DFT results

rev-vdW-DF2 gives LaTe3 (Cmcm) a unit cell volume (16 atoms) of 514.1 Å³. MACE-MPA-0 (machine-learned potential) gives HfGe3O8 (C2/m) a unit cell volume (24 atoms) of 249.5 Å³. optB86b-vdW gives GaSiS (R-3m) a unit-cell volume (hexagonal axes) of 389.0 Å³, a number of formula units Z of 6 and a volume per atom of 21.61 Å³. LDA gives TiNbRu2 (Fm-3m) a cell volume V (16 atoms) of 232.0 Å³. r2SCAN+rVV10 gives GeTe (Cmc21) a volume of the conventional unit cell of 227.2 Å³ and a number of atoms in the cell of 8. PET-MAD-S 1.6 (machine-learned potential) predicts that Ga5P4Sb (Imm2) has a unit-cell volume of 434.2 Å³, a number of formula units Z of 2 and a volume per atom of 21.71 Å³. r2SCAN predicts that orthorhombic K3SbS4 has a unit cell volume (32 atoms) of 942.1 Å³. vdW-DF-cx gives Cd2SiO4 (Fddd) a unit cell volume of 700.0 Å³ and a number of atoms in the cell of 56. PBEsol gives LiNaTa2O6 (Amm2) a unit cell volume of 245.9 Å³ and a number of formula units Z of 2. PET-OMat-S (machine-learned potential) predicts that CoNi3S4 (P-43m) has a unit cell volume of 134.7 Å³, a number of formula units Z of 1 and a volume per atom of 16.83 Å³. GAM predicts that ZrTaNb4N6 (P-6m2) has a volume of the conventional unit cell of 131.5 Å³ and a number of atoms in the cell of 12. r2SCAN+U+rVV10 predicts that InMoF6 (C2/m) has a unit cell volume of 219.5 Å³ and a number of atoms in the cell of 16. PBEsol gives UAu2 (P6/mmm) (remark: not the ground state) a unit cell volume (Z = 1) of 58.26 Å³ and a volume per atom of 19.42 Å³. r2SCAN+rVV10 gives Rb2ReBr5Cl (I4mm) a volume of the conventional unit cell of 552.6 Å³ and a number of formula units Z of 2. r2SCAN gives Hf2Pd2Au (Cmcm) a conventional cell volume of 356.0 Å³ and a number of atoms in the cell of 20. r2SCAN predicts that Sc3Hg4Cd (R-3m) has a cell volume V (hexagonal axes) of 509.5 Å³ and a number of atoms in the cell of 24. r2SCAN+rVV10 predicts that CsSrPuCl6 (P-31c) has a volume of the unit cell (Z = 2) of 670.1 Å³. r2SCAN+D3(BJ)-ATM+SOC predicts that ZrMoSn2S8 (C2/m) has a cell volume of 546.7 Å³ and a number of atoms in the cell of 24. PBEsol gives LiCaAs (Pnma) a volume of the conventional unit cell (12 atoms) of 239.5 Å³. PBE gives cubic CaF2 a unit cell volume of 167.7 Å³ and a number of formula units Z of 4. PBE0 predicts that beta-BeI2 (remark: it relaxed far from the starting structure) has a unit cell volume of 3612 Å³ and a number of formula units Z of 32. PET-OMat-S (machine-learned potential) predicts that Mn2Pt6Ni (Fmmm) (remark: not the ground state) has a conventional cell volume (Z = 4) of 525.3 Å³ and a volume per atom of 14.59 Å³. AM05 gives Cu3GaN (Pm-3m) a unit-cell volume of 60.61 Å³ and a number of formula units Z of 1. r2SCAN+rVV10 gives Y2ScIn3Se6 (C2/m) a volume of the conventional unit cell (Z = 2) of 648.0 Å³ and a volume per atom of 27.00 Å³.